First-principles data

PBEsol+DMFT run on Fe2B3 (Cmcm) finished: Sommerfeld constant = 34.335 mJ/(mol K²)
a learned potential, harmonic, on a structure that the potential relaxed and DFT didn't run on nickelous fluoride (NiF2) (Pa-3) finished: upper-to-lower edge frequency ratio of the lowest phonon band gap (machine-learning potential, 1 if no gap) = 1, MLIP zero-point energy E_ZPE = 56.5 meV per atom, vibrational contribution to the entropy at T = 298 K (ML potential) = 60.0 J/(mol K); vs lab value: NiF2 (P42/mnm): standard entropy = 17.59 cal/(mol K) (298 K)
r2SCAN meta-GGA run on Al5GaSb6 (Pmm2) finished: lowest zone-center optical phonon frequency (negative if imaginary) = 47.54 1/cm, orientation-averaged linear thermal expansion coefficient α_L(300 K) = 4.602 ppm/°C, heat-capacity-weighted average of the mode Grüneisen parameters at 300 K = 0.594, heat capacity C_p at 300 K = 275.2 J/(mol K), entropy (298.15 K) = 401.3 J/(mol K)
r2SCAN+rVV10 run on amorphous 68.1In2O3·31.9GeO2 (remark: a learned potential made the glass) finished: vibrational entropy S_vib at 300 K = 2.60 k_B per atom, vibrational zero-point energy = 64.0 meV per atom
r2SCAN meta-GGA run on ordered Hf1.5Zr0.5Pd (P4mm) finished: ΔE_hull = 0.0 meV per atom, crystal binding energy relative to isolated atoms = 6.01 eV atom⁻¹, DOS(E_F) = 0.58 per eV per atom, band value of the electronic specific heat coefficient = 4.11 mJ/(mol K²), calculated density = 11.94 g cm⁻³, DFT+SOC formation energy = -0.511 eV atom⁻¹
r2SCAN meta-GGA run on Sc6SnGe2S3 (C2/m) finished: ΔE_hull = 74 meV per atom, crystal binding energy relative to isolated atoms = 5.11 eV atom⁻¹, DOS(E_F) = 0.29 per eV per atom, band value of the electronic specific heat coefficient = 8.3 mJ/(mol K²), calculated density = 4.33 g cm⁻³, DFT+SOC formation energy = -1.440 eV atom⁻¹
r2SCAN meta-GGA run on MgAg6F12 (R-3) finished: ΔE_hull = 25 meV per atom, crystal binding energy relative to isolated atoms = 3.22 eV atom⁻¹, DOS(E_F) = 0.34 per eV per atom, band value of the electronic specific heat coefficient = 15.0 mJ/(mol K²), calculated density = 5.58 g cm⁻³
r2SCAN meta-GGA run on Zr3Hf2Sb3 (P6_3/mcm) finished: ΔE_hull = 41 meV per atom, crystal binding energy relative to isolated atoms = 5.35 eV atom⁻¹, DOS(E_F) = 0.68 per eV per atom, band value of the electronic specific heat coefficient = 12.80 mJ/(mol K²), calculated density = 9.30 g cm⁻³, DFT+SOC formation energy = -0.675 eV atom⁻¹
r2SCAN meta-GGA run on Sn5Ir6B2 (P-62m) finished: constant-pressure heat capacity at 300 K = 302 J/(mol K), mass-specific heat capacity at 300 K = 0.170 kJ/(kg K), C_el = 1 J/(mol K)
r2SCAN meta-GGA run on Pt5PdCr2 (Pbam) finished: ΔE_hull = 16 meV per atom, crystal binding energy relative to isolated atoms = 5.24 eV atom⁻¹, DOS(E_F) = 1.24 per eV per atom, band value of the electronic specific heat coefficient = 23.44 mJ/(mol K²), calculated density = 16.57 g cm⁻³, DFT+SOC formation energy = -0.298 eV atom⁻¹
r2SCAN meta-GGA run on Ga2SeS2 (Cc) finished: vibrational contribution to the entropy at 50 K = 18.0 J/(mol K), vibrational contribution to the entropy at 100 K = 53.0 J/(mol K), vibrational contribution to the entropy at 200 K = 112.5 J/(mol K), vibrational contribution to the entropy at 298 K = 155.5 J/(mol K), vibrational contribution to the entropy at 600 K = 238.5 J/(mol K), vibrational contribution to the entropy at 1000 K = 301.0 J/(mol K)
r2SCAN meta-GGA run on IrSc2Si (Amm2) finished: ΔE_hull = 109 meV per atom, crystal binding energy relative to isolated atoms = 5.88 eV atom⁻¹, DOS(E_F) = 0.60 per eV per atom, band value of the electronic specific heat coefficient = 5.64 mJ/(mol K²), calculated density = 6.95 g cm⁻³, DFT+SOC formation energy = -0.916 eV atom⁻¹
PBEsol+DMFT run on NbFeSe2 (P21/c), sheet, 2 layers finished: Sommerfeld constant = 41.12 mJ/(mol K²)
r2SCAN meta-GGA run on ordered Sn0.75Ge0.25 (P-4m2) finished: vibrational contribution to the entropy at 50 K = 6.9 J/(mol K), vibrational contribution to the entropy at 100 K = 16.7 J/(mol K), vibrational contribution to the entropy at 200 K = 31.0 J/(mol K), vibrational contribution to the entropy at 298 K = 40.4 J/(mol K), vibrational contribution to the entropy at 600 K = 57.4 J/(mol K), vibrational contribution to the entropy at 1000 K = 70.1 J/(mol K)
r2SCAN meta-GGA run on Au4Rh3La2 (Fmmm) finished: ΔE_hull = 0.0 meV per atom, crystal binding energy relative to isolated atoms = 4.84 eV atom⁻¹, DOS(E_F) = 0.58 per eV per atom, band value of the electronic specific heat coefficient = 12.24 mJ/(mol K²), calculated density = 12.95 g cm⁻³, DFT+SOC formation energy = -0.642 eV atom⁻¹
r2SCAN+DMFT at 600 K with a fixed double counting run on FeTi4Sb2 (I4/mcm) finished: DMFT magnetic-ion character of the band-edge states (lesser of the two edge values, 0 if there is no gap or a broad band defines it) = 0.00 %, electronic heat capacity coefficient by DMFT = 27.72 mJ/(mol K²)
r2SCAN meta-GGA run on NbCoNaS3 (P2_1/m) finished: ΔE_hull = 31 meV per atom, crystal binding energy relative to isolated atoms = 4.61 eV atom⁻¹, DOS(E_F) = 0.14 per eV per atom, band value of the electronic specific heat coefficient = 1.92 mJ/(mol K²), calculated density = 4.06 g cm⁻³
r2SCAN meta-GGA run on Ga5CoTa (P4/mmm) finished: ΔE_hull = 87 meV per atom, crystal binding energy relative to isolated atoms = 3.97 eV atom⁻¹, DOS(E_F) = 0.37 per eV per atom, band value of the electronic specific heat coefficient = 6.02 mJ/(mol K²), calculated density = 9.23 g cm⁻³, DFT+SOC formation energy = -0.128 eV atom⁻¹
r2SCAN meta-GGA run on In6HfSc (P4/mmm) finished: ΔE_hull = 44 meV per atom, crystal binding energy relative to isolated atoms = 3.36 eV atom⁻¹, DOS(E_F) = 0.31 per eV per atom, band value of the electronic specific heat coefficient = 5.92 mJ/(mol K²), calculated density = 8.46 g cm⁻³, DFT+SOC formation energy = -0.270 eV atom⁻¹
r2SCAN meta-GGA run on InSrF5 (C2/c) finished: constant-volume heat capacity at 50 K = 27.3 J/(mol K), constant-volume heat capacity at 100 K = 74.9 J/(mol K), constant-volume heat capacity at 200 K = 130.9 J/(mol K), constant-volume heat capacity at 298 K = 151.9 J/(mol K), constant-volume heat capacity at 600 K = 168.7 J/(mol K), constant-volume heat capacity at 1000 K = 172.2 J/(mol K)
PBEsol+DMFT run on Ti2AuAgAl2 (P-6m2) finished: Sommerfeld constant = 17.424 mJ/(mol K²)
r2SCAN meta-GGA run on HfTi3N4 (Pm-3m) finished: constant-pressure heat capacity at 300 K = 159.2 J/(mol K), mass-specific heat capacity at 300 K = 0.421 kJ/(kg K), C_el = 2.4 J/(mol K)
r2SCAN meta-GGA run on MgCo3B2 (P6/mmm) finished: ΔE_hull = 24 meV per atom, crystal binding energy relative to isolated atoms = 4.89 eV atom⁻¹, DOS(E_F) = 0.26 per eV per atom, band value of the electronic specific heat coefficient = 3.66 mJ/(mol K²), calculated density = 6.22 g cm⁻³
r2SCAN meta-GGA run on Sr2NiSn6 (Amm2) finished: ΔE_hull = 46 meV per atom, crystal binding energy relative to isolated atoms = 3.49 eV atom⁻¹, DOS(E_F) = 0.39 per eV per atom, band value of the electronic specific heat coefficient = 8.37 mJ/(mol K²), calculated density = 6.22 g cm⁻³, DFT+SOC formation energy = -0.404 eV atom⁻¹